Simulation summary

With r²SCAN+rVV10, we obtain for Im-3m Fe(100) on R-3m CuCrO2(1-102) (remark: this method failed a lab check: work of separation) a work of separation of 2.08 J m-2.
Calculations on Ca2Cu(AsO4)2·2H2O (space group P2_1/c, monoclinic) with r2SCAN yield an electron effective mass along a direction 6° from [101] of 7.8 m₀ and an electron effective mass along a direction 4° from [10−1] of 24 m₀.
Calculations on RhMnCsCl6 (space group P312, trigonal) with HSE06 yield a calculated Eg of 3.2 eV.
With r2SCAN, we obtain for Ru4CuGa5 (space group P4/mmm) an average atomic basin volume of ruthenium from Bader analysis of 16.3 Å^3, an average atomic basin volume of copper from Bader analysis of 12.5 Å^3 and an average atomic basin volume of gallium from Bader analysis of 11.3 Å^3.
With HISS, we obtain for a neutral Np vacancy in NpSbTe (space group P4/nmm, tetragonal) (24-atom cell) a highest spin magnetic moment among all atomic sites of 3.780 Bohr magnetons.
With r2SCAN, we obtain for Y2Ir7B3 (space group P6/mmm) an average atomic basin volume of yttrium from Bader analysis of 14.1 Å^3, an average atomic basin volume of iridium from Bader analysis of 17.9 Å^3 and an average atomic basin volume of boron from Bader analysis of 6.5 Å^3.
With r2SCAN, we obtain for Al2Ga5Mg2 (space group P-1, triclinic) a formation energy per atom of 0.0 eV atom⁻¹.
Calculations on Ni2AuIn (space group P4/mmm) with MACE-MPA-0 (machine-learned potential) yield a C44 of 83.24 GPa, a VRH Poisson's ratio of 0.334, a polycrystalline longitudinal sound velocity of 4.123 km s⁻¹, an aggregate shear-wave velocity VS of 2.057 km s⁻¹ and a ΘD (elastic) of 279.3 K.
With r²SCAN+U, we obtain for CoK2SiO4 (space group Pca2_1, orthorhombic) a hole effective mass along the a axis of 14 m₀ and a mh* (∥ b) of 34 m₀.
Calculations on NiIrZn (space group C2/m) with r2SCAN yield a plasma energy of 3.96 eV, a square root of the mean-square Fermi velocity of 3.67 ×10⁵ m/s, a λ × ρ0 of 12.9 ×10⁻¹⁶ Ω m², a minimum plasma frequency of 3.44 eV, a highest plasma frequency ωp in any direction of 4.27 eV and a resistivity × MFP along the best axis of 11.5 ×10⁻¹⁶ Ω m².
With r²SCAN+rVV10 with HSE06 band edges, we obtain for a Li-for-Sr substitution in Sn3SrS4 (space group Pm, monoclinic) (in the growth that favours it most) an energy of formation for net charge 0 with the electron chemical potential at the VBM of 0.50 eV and an energy of formation for net charge -1 with the electron chemical potential at the VBM of 0.50 eV.
Calculations on 6H-BaTcO3 (space group P63/mmc) with r2SCAN yield a B/G ratio of 1.89, a speed of sound (longitudinal) of 5.88 km s⁻¹, a sound velocity vT (shear mode) of 3.27 km s⁻¹, a Debye sound velocity vD of 3.64 km s⁻¹, a Debye temperature of 455 K and a minimum lattice thermal conductivity of 1.2 W/mK.
With r2SCAN, we obtain for Sn2Mg2La (space group I4/mmm, tetragonal) a modulus of elasticity in shear of 22.5 GPa, a Young's modulus of 59.2 GPa, a Poisson ratio of 0.32, a mass per unit volume of 5.27 g cm⁻³, a hydrostatic bulk modulus of 53.5 GPa and a universal anisotropy index A^U of 0.41.
Calculations on Sn3TiS7Se (space group R3m, rhombohedral) with PBEsol yield a lowest optical phonon frequency at Γ (imaginary shown as negative) of -41.15 cm-1.
With r²SCAN+U, we obtain for OsCuF6 (space group P-1, triclinic) a convex hull distance ΔE_hull of 24 meV per atom, a mass per unit volume of 6.06 g cm⁻³ and a formation energy per atom including spin-orbit coupling of -1.895 eV atom⁻¹.
With r²SCAN+U, we obtain for NiPbSr3O6 (space group R-3c, rhombohedral) a me* of 0.43 m₀.
Calculations on LaMgAuGa (space group F-43m) with r2SCAN yield a real part of the relative permittivity at 633 nm of -12 and an imaginary permittivity ε″ at 633 nm of 15.
With r2SCAN, we obtain for GaScBa2O5 (space group Imma, orthorhombic) (at 600 K) a κL,a of 2.1 W/mK, a lattice contribution to the b-axis thermal conductivity of 1.5 W/mK and a κL along c of 1.8 W/mK.
Calculations on the (1 1 2) Ni2TbSb2 surface (space group P4/nmm, tetragonal) with RPBE yield a RPBE adsorption energy of H of -0.41 eV, a ΔE_ads(CO) at the RPBE level of -1.34 eV and a difference in adsorption energy (H minus CO) calculated with the RPBE functional of 0.93 eV.
With r²SCAN+rVV10, we obtain for glassy Si–O–Ca–Mg–Na–Li (21.2 at.% Si, 57.9 at.% O, 6.7 at.% Ca, 3.6 at.% Mg, 8.1 at.% Na and 2.4 at.% Li) (remark: a learned potential made the glass; this method failed its lab check; its conductivities tend to be low) a harmonic (Allen-Feldman) thermal conductivity at 100 K of 0.453 W/mK, a harmonic (Allen-Feldman) thermal conductivity at 150 K of 0.609 W/mK, a harmonic (Allen-Feldman) thermal conductivity at 200 K of 0.711 W/mK, a harmonic (Allen-Feldman) thermal conductivity at 250 K of 0.781 W/mK, a harmonic (Allen-Feldman) thermal conductivity at 400 K of 0.898 W/mK and a harmonic (Allen-Feldman) thermal conductivity at 500 K of 0.938 W/mK.
Calculations on Gd5Pd2Sb (space group I4/mcm) with r2SCAN yield a mass per unit volume of 8.80 g cm⁻³, an E_hull (compound itself excluded from the hull) of 32 meV per atom, an E_coh of 4.63 eV atom⁻¹ and a DOS at EF of 0.95 per eV per atom.
With PET-MAD-S 1.6 (machine-learned potential), we obtain for CuGe2Bi3 (space group Imm2, orthorhombic) (remark: metallic, and in good metals electrons carry most of the heat; the lattice part leaves out scattering by electrons, so may be too high) a lowest optical phonon frequency at Γ (imaginary shown as negative) of 38.95 cm-1, a κl,avg (300 K) of 7.835 W/mK and an isotopically pure lattice thermal conductivity κ_pure at 300 K, averaged over x, y and z of 7.892 W/mK.
Calculations on Sr3TaAs3O (space group Pnma) (at 300 K) with r²SCAN+rVV10 yield a lattice heat conductivity of 3.5 W/mK, a monoisotopic lattice thermal conductivity of 3.5 W/mK, a phonon thermal conductivity κph in grains of size 100 nm of 2.2 W/mK, a lattice thermal diffusivity of 2.5 mm²/s, a volumetric heat capacity at constant volume of 1.39 MJ/(m³ K) and an anharmonic phonon linewidth as a percentage of phonon frequency (weighted by heat capacity) of 1.2.
Calculations on Rh2TiHf (space group P4/mmm, tetragonal) with r2SCAN yield a worst-axis ρ0λ of 11.1 ×10⁻¹⁶ Ω m².